Simulation summary

Within r2SCAN meta-GGA, HfCo6P4 (No. 187) is found to have a CIELAB lightness L* of 76, an a* of 0.00, a CIELAB b* of 2 and a C* (CIELAB color) of 2. Within DFT (PBEsol), In3S4 (No. 227) (-1% biaxial strain in the (001) plane) (remark: doubtful) is found to have an E_strained − E_unstrained of 0.669 meV/atom. Within r2SCAN+rVV10, Fm-3m HfB12(100) on P4/nmm WO3(001) is found to have a shortest nearest-neighbor distance across the interface of 1.97 Å and an interfacial dipole of -2.05 eV. Li on Mg's site in Mg2NF (I41/amd) (in the growth that favours it most) was studied in r2SCAN with HSE06 band edges (remark: further charges may be stable), where its formation energy ΔE_f with the Fermi level at the center of the bandgap equals 1.41 eV.